Calculated properties

formula  symmetry  system  theory  E_ads (CO, metal/metalloid ion site) [eV]
orthorhombic BMn3O5 (201) surface  No. 55  -  r²SCAN+U  -0.68
anatase O2Ti (101) surface  No. 141  on: cation  r²SCAN+U  -0.37